We ran DFT-LDA on an isolated sheet of orthorhombic antimony trisulfide (1 layer) and found that its energy of cleavage is 0.6 J m⁻².
When K2NaGaP2 (Ibam) is calculated with r2SCAN+rVV10, the electric field gradient Vzz at K is -1.70 ×10²¹ V/m², the η of the EFG at K is 0.13, the K NQCC (absolute value) is 2.48 MHz, the K NQR frequency ν_NQR (highest line) is 1.24 MHz, the electric field gradient Vzz at Na is 1.22 ×10²¹ V/m² and the η of the EFG at Na is 0.37.
We ran r2SCAN meta-GGA on the (210) surface of ZrRhGe (Pnma) (remark: on (210), with the saddle 0.43 eV below the gas) and found that its energy barrier for dissociating gaseous H2O on the surface (r²SCAN) is 0.00 eV.
We ran r2SCAN meta-GGA on WRu3Ga2 (P4/mmm, #123) and found that its electronic density of states at the Fermi level N(EF) is 0.59 per eV per atom.
When EuGe(PO4)2 (C2/m, #12) is calculated with r2SCAN meta-GGA, the avg. Bader charge (Eu) is 1.71 e, the avg. Bader charge (Ge) is 2.69 e, the avg. Bader charge (P) is 3.89 e and the avg. Bader charge (O) is -1.52 e.
We ran r2SCAN with spin–orbit coupling on electron transport in ZnO (zinc oxide) (P63mc, #186) and found that its Seebeck coefficient S at T = 900 K and doping concentration 1e+18 cm⁻³ is -431 μV K⁻¹, its Seebeck coefficient S at T = 900 K and doping concentration 1e+19 cm⁻³ is -240 μV K⁻¹ and its Seebeck coefficient S at T = 900 K and doping concentration 1e+20 cm⁻³ is -90 μV K⁻¹.
We ran r2SCAN meta-GGA on KRhF6 (R-3m, #166) and found that its ΔHf is -2.1 eV atom⁻¹.
We ran r2SCAN meta-GGA on TiIrAu (C2/m) and found that its optical absorption per unit volume of a small spherical particle in water between 400 and 700 nm is 9.8 μm²/μm³ and its optical absorption per unit volume of a small spherical particle in water between 700 and 1350 nm is 3.7 μm²/μm³.
We ran r2SCAN+rVV10 on the (110) HfZn surface (Pm-3m, #221) and found that its surface energy γ is 2.2 J m⁻².
We ran r2SCAN meta-GGA on Cu2MnSb (P4/mmm, #123) and found that its absolute local spin moment on Mn including SOC is 3.87 μ_B.
When NdScGe (I4/mmm, #139) is calculated with r2SCAN meta-GGA, the phonon cutoff frequency is 262 cm-1, the average phonon wavenumber is 137 cm-1, the Debye temperature from the mean lattice vibrational frequency is 263 K, the width of the widest forbidden frequency range between phonon bands is 0 cm-1, the E_ZPE is 25.5 meV per atom and the isochoric specific heat capacity (298 K) is 0.275 J/g·K.
We ran r2SCAN meta-GGA on Pd6HfO8 (Fm-3m, #225) and found that its ΔHf is -1.2 eV atom⁻¹.